Hf3Te4 in C2/m / DFT (LDA) / magnetic moment per formula unit 0.00 μB